Simulation summary

Crystal & Space group & Theory & Remark & Result \\
\hline
Hg2BrCl & I4mm & HSE06 hybrid DFT & - & calculated Eg (direct) 3.74 eV; calculated band gap including spin-orbit coupling 2.98 eV; calculated minimum direct band gap with spin-orbit coupling 3.75 eV \\
La3SbO3 & C2/m & HSE06 hybrid DFT & - & calculated Eg (direct) 1.41 eV; mass density 6.31 g/cm^3; E_hull (compound itself excluded from the hull) -10 meV/atom \\
hexagonal K3NbF8 & P63mc, #186 & HSE06 hybrid DFT & - & calculated Eg (direct) 4.90 eV; calculated band gap including spin-orbit coupling 4.88 eV \\
trigonal TbGaTeO6 & P312, #149 & r2SCAN meta-GGA & 4f levels left out & calculated Eg (direct) 4.27 eV; calculated band gap including spin-orbit coupling 4.04 eV; calculated minimum direct band gap with spin-orbit coupling 4.26 eV \\
monoclinic Ba7Sc7F34 & C2/m, #12 & HSE06 hybrid DFT & - & calculated Eg (direct) 0.65 eV \\
monoclinic (C10H10N2I)(PF6) & C2/m, #12 & HSE06 hybrid DFT & - & calculated Eg (direct) 4.67 eV; calculated band gap including spin-orbit coupling 4.56 eV; calculated minimum direct band gap with spin-orbit coupling 4.56 eV \\
monoclinic Li2SmSbSe4 & P2/m, #10 & HSE06 hybrid DFT & 4f levels left out & calculated Eg (direct) 2.08 eV; calculated band gap including spin-orbit coupling 1.47 eV; calculated minimum direct band gap with spin-orbit coupling 2.01 eV \\
orthorhombic Rb5PSe4Cl2 & Amm2, #38 & HSE06 hybrid DFT & - & calculated Eg (direct) 2.86 eV; calculated band gap including spin-orbit coupling 2.84 eV \\
trigonal SrUNbO6 & P-31c, #163 & HSE06 hybrid DFT & - & calculated Eg (direct) 3.37 eV \\
orthorhombic Ti2O3F & Pnnm, #58 & HSE06 hybrid DFT & - & calculated Eg (direct) 1.48 eV \\
K2Mg(CO3)2 & R-3m & vdW-DF3-opt2 & - & calculated Eg (direct) 4.06 eV \\
hexagonal LuScO3 & P63cm, #185 & HSE06 hybrid DFT & - & calculated Eg (direct) 4.71 eV; calculated band gap including spin-orbit coupling 4.69 eV; calculated minimum direct band gap with spin-orbit coupling 4.69 eV \\